[r2SCAN+rVV10] trigonal Cs2AgGaF6 (space group No. 164): magnetic moment = 0.00 μB per formula unit
[r2SCAN+rVV10] trigonal KNp2I6 (space group No. 162): magnetic moment = 9.0 μB per formula unit
[r²SCAN] ZrTi3CrMn3Fe4 (space group R3m): magnetic moment = 10.39 μB per formula unit
[r²SCAN] trigonal CuCo2 (space group No. 164) (remark: other calculations of this phase find no net moment): magnetic moment = 3.50 μB per formula unit
[SCAN] CsMnCl3 (space group Pm-3m): magnetic moment = 0.00 μB per formula unit
[r2SCAN+rVV10] Zr5Sb3As (space group P63/mcm): magnetic moment = 0.00 μB per formula unit
[r²SCAN] monoclinic Ba2Sb2Te5 (space group No. 14): magnetic moment = 0.00 μB per formula unit
[r2SCAN+U] orthorhombic PrVO3 (space group No. 62) (remark: 4f moments left out): magnetic moment = 0.00 μB per formula unit
[GGA-PBE] tetragonal IrCoAl2 (space group No. 123): magnetic moment = 0.25 μB per formula unit
[r²SCAN] C14 NbMn2: magnetic moment = 0.00 μB per formula unit
[LDA] orthorhombic Cu2Co2In3Sn (space group No. 25) (remark: another spin order may be lower): magnetic moment = 1.97 μB per formula unit
[r²SCAN] La2V2Ge3 (space group Cmmm): magnetic moment = 0.00 μB per formula unit
[HSE] hexagonal lithium potassium sulfate: magnetic moment = 0.00 μB per formula unit
[r²SCAN] cubic Tm3Ni6Al2 (space group No. 229) (remark: 4f moments left out): magnetic moment = 0.00 μB per formula unit
[r²SCAN] tetragonal Gd2Ru2In (space group No. 127): magnetic moment = 14.08 μB per formula unit
[r²SCAN] Y2Zr2O7 (space group P-1): magnetic moment = 0.00 μB per formula unit